First-principles data

LC-ωPBE+SOC predicts that TlAsS2 (R3m) has a volume of the unit cell (hexagonal axes, Z = 3) of 279.0 Å³.